DFT results

Compound & Space group & Method & Result \\
\hline
Mn2FeNbO6 & R3 & r2SCAN+U & unit-cell volume (hexagonal axes, 30 atoms) 338.7 Å³ \\
MgZnSnO$_{4}$ & Imma & DFT (r2SCAN) & unit cell volume 327.5 Å³; number of formula units Z 4 \\